Calculated properties

[r2SCAN] CoNi4Rh4 (space group I4/mmm): spectral extent of optical hyperbolicity = 0.00 eV, interband ε2 averaged over 800–2500 nm = 67
[r2SCAN+D3(BJ)] Zn2SnGeAs4 (space group I-4) (remark: doubtful: it includes the strain energy of another functional's geometry): formation energy per atom = -0.2 eV/atom
[r2SCAN] MgNiPdIn (space group F-43m): real relative permittivity (n² − k²) at 633 nm = -2.4, ε2 at 633 nm = 12
[PBEsol+DMFT] Zr2FeIn (space group P4/mmm): long-time d-shell moment in the paramagnet (maximum over sites) = 0.776 Bohr magnetons, largest instantaneous d-shell moment m_inst = 1.848 Bohr magnetons, effective mass enhancement = 1.758